DFT results

AsTeSe2 (space group P1, #1)
functional: optB86b-vdW
unit cell volume: 236.8 Å³
number of formula units Z: 2

Ta3NbO10 (space group Pm, #6)
functional: SevenNet-l3i5 (machine-learned potential)
unit cell volume: 250.7 Å³
number of formula units Z: 1